First-principles data

1. Ta2VPd8 (space group C2/m): r2SCAN energy above the convex hull 83 meV atom⁻¹, atomisation energy per atom 5.21 eV/atom, density of states at the Fermi level 0.62 per eV per atom, unenhanced Sommerfeld coefficient γ 15.9 mJ/(mol K²), mass density 12.45 g/cm³, formation energy with SOC -0.352 eV/atom
2. rhombohedral HgBeS₂ (space group R3m, no. 160): PET-OMAD-S (machine-learned potential) lowest optical-branch frequency at the BZ center (negative for an imaginary mode) 61.15 cm^-1, mean coefficient of linear thermal expansion at T = 300 K 6.841 ×10⁻⁶ K⁻¹, CTE perpendicular to c at 300 K 14.05 ×10⁻⁶ K⁻¹, CTE ∥ c at 300 K -7.577 ×10⁻⁶ K⁻¹, Grüneisen coefficient at a temperature of 300 K 0.717, constant-pressure heat capacity (Cp) at 300 K 86.44 J/(mol K)
3. monoclinic Ca₇Sr₃Ba₂ (space group P2/m, no. 10): r2SCAN energy above the convex hull 88 meV atom⁻¹, atomisation energy per atom 1.92 eV/atom, density of states at the Fermi level 0.89 per eV per atom, unenhanced Sommerfeld coefficient γ 25.1 mJ/(mol K²), mass density 2.21 g/cm³
4. tetragonal Ga₃Ni₄Y₂Ge (space group P-4m2, no. 115): r2SCAN energy above the convex hull 35 meV atom⁻¹, atomisation energy per atom 4.54 eV/atom, density of states at the Fermi level 0.51 per eV per atom, unenhanced Sommerfeld coefficient γ 12.1 mJ/(mol K²), mass density 7.23 g/cm³